DFT results

compound, space group, method, result
BaCaVO(PO₄)₂, P2₁/c, r²SCAN+U, unit cell volume 730.8 Å³; number of formula units Z 4
rutile SnO₂, P4₂/mnm, PET-OMAD-S (machine-learned potential), volume of the conventional unit cell (Z = 2) 73.08 Å³
BaAl2Te4, P4/nbm, HSE06, unit cell volume (Z = 2) 500.4 Å³
SiGe₃O₈, C2, CHGNet 0.3.0 (machine-learned potential), cell volume V 363.6 Å³; number of formula units Z 2; volume per atom 15.15 Å³